Simulation summary

Co3Ga (I4/mmm) / HSEsol (remark: doubtful: the cell isn't fully relaxed) / total spin moment 5.33 μB per formula unit
CrO3Rb2 (Cmce) / r²SCAN+U / net magnetic moment per f.u. 0.00 μ_B
Cu14Ni2Te15 (Pm) / PBEsol / magnetic moment per formula unit 0.00 μB
Cs2Mn2O4Zn (C2/c) / r2SCAN / net moment per formula unit 0.00 μB
CdCu2SeSnTe3 (Cm) / r²SCAN+rVV10 / net moment 0.00 μB/formula unit
Cl6InLiTl (P312) / r²SCAN+rVV10 / total spin moment per formula unit 0.00 μB
ZrOS (P213) / r²SCANh / magnetic moment 0.00 μB/formula unit
AsAuGe (P213) / PBE / magnetic moment 0.00 μB/formula unit
CoSi (Pnma) / r2SCAN / magnetic moment 0.00 μB/formula unit
rubidium tellurite (C2/m) / r2SCAN / total spin moment 0.00 μB per formula unit
BrHMn2Te (C2) / r²SCAN+rVV10 / total magnetic moment 0.00 μB/formula unit
Ge5KNi10 (P4/mmm) / r2SCAN / total spin moment per formula unit 0.00 μB
red bronze KMo3O9 (C2/m) / HSE06 / net magnetisation 0.00 μB per formula unit
MoSSe3V (P3m1) / PBE+D3(BJ) (remark: another spin order may be lower) / net magnetic moment per f.u. 0.88 μ_B
Fe7RhSi4V4 (P-43m) / PBEsol (remark: another spin order may be lower) / magnetic moment per formula unit 4.08 μB
Co3NiAl3 (R3m) / r2SCAN (remark: another spin order may be lower) / net magnetic moment 4.72 μB per formula unit
FeCoSi (Pnma) / PBEsol (remark: doubtful: the run may have ended in a false, metastable or unconverged electronic or spin state) / total spin moment per formula unit 1.73 μB
AlCo3 (Pm-3m) / r2SCAN / total spin moment per formula unit 4.59 μB
CoMn2O6 (P-31m) / r²SCAN+U+rVV10 / magnetic moment 7.00 μB/formula unit
CMn2O (R-3m) / LDA (remark: another spin order may be lower) / net magnetic moment 5.07 μB per formula unit
RhCu2 (Fd-3m) / HSE06 (remark: another spin order may be lower) / magnetic moment per formula unit 0.90 μB
C3N3RhSr3 (P63/m) / r2SCAN / net moment 0.00 μB/formula unit
NO7S8Zr8 (P-4m2) / r2SCAN / total magnetic moment 0.00 μB per formula unit
Cl6CrCsTl2 (P21/c) / r²SCAN+U+rVV10 / magnetic moment per formula unit 3.0 μB